Computed values

crystal	symmetry	functional	result
Ac₃RhIr₂Sn₃	No. 189	r2SCAN meta-GGA	cell volume (Z = 1) 222.0 Å³
Ba₃Ni₇C₂	No. 166	r2SCAN meta-GGA	cell volume (hexagonal axes) 553.7 Å³; number of formula units Z 3; volume per atom 15.38 Å³
LiGa₂BrCl₆	No. 9	r²SCAN+rVV10	cell volume 1145 Å³; number of atoms in the cell 40
SrN	C2/m	DFT (PBEsol)	cell volume (Z = 8) 333.2 Å³; volume per atom 20.83 Å³
La₃P₂S	No. 164	r²SCAN+rVV10+SOC	cell volume 161.2 Å³; number of atoms in the cell 6
V₂H	No. 21	PET-MAD-S 1.6 (machine-learned potential)	cell volume 58.37 Å³; number of formula units Z 2
HfVO4	R-3m	DFT (PBEsol)	cell volume (hexagonal axes) 173.1 Å³; number of formula units Z 3; volume per atom 9.614 Å³
WTi₃O₈	No. 10	vdW-DF-cx	cell volume 127.8 Å³; number of atoms in the cell 12; volume per atom 10.65 Å³